First-principles data

compound, symmetry, theory, remark, result
Cu2U3O8(CO3)2(OH)2·4H2O, P-1, r2SCAN+U+rVV10, -, unit-cell volume (37 atoms) 409.6 Å³; volume per atom 11.07 Å³
Heusler SnPd2Sc, Fm-3m, r2SCAN, -, unit cell volume 279.6 Å³; number of atoms in the cell 16; volume per atom 17.48 Å³
SiGe3O8, P1, r2SCAN, -, conventional cell volume (12 atoms) 200.3 Å³
AlGa2As3, F222, PBEsol, -, unit cell volume (Z = 4) 437.7 Å³
AuGeP2, I-42d, PET-OMat-S (machine-learned potential), -, unit cell volume (Z = 4) 341.8 Å³
TiIrRhCu, F-43m, PBEsol, -, conventional cell volume (Z = 4) 215.7 Å³; volume per atom 13.48 Å³
CdMg2I6, C2/m, rev-vdW-DF2, -, unit cell volume (18 atoms) 629.6 Å³
Co2AlIn, P-3m1, r2SCAN, -, cell volume (12 atoms) 159.3 Å³
half-Heusler niobium iron antimonide, -, PBE, -, unit cell volume 211.3 Å³; number of formula units Z 4; volume per atom 17.61 Å³
(NH4)2Cd(NH3)2(C2O4)Cl2, P-1, r2SCAN+rVV10, -, unit cell volume 256.2 Å³; number of atoms in the cell 27
AuSbTe2, R3m, PBE, -, "volume of the unit cell (hexagonal axes, Z = 3) 440.0 Å³"
Os2CeSi2, I4/mmm, PBE, -, conventional cell volume (10 atoms) 172.2 Å³; volume per atom 17.22 Å³
VTi3Si8, Cm, PET-OMat-S (machine-learned potential), -, cell volume V 337.3 Å³; number of atoms in the cell 24
MnFe3, P4/mmm, PBEsol, -, unit cell volume 42.96 Å³; number of atoms in the cell 4
Al2Ta2Ti2C5, R-3m, r2SCAN, -, "cell volume (hexagonal axes, 33 atoms) 373.9 Å³; volume per atom 11.33 Å³"
CsK3, Fm-3m, PBE, doubtful, unit cell volume (16 atoms) 1293 Å³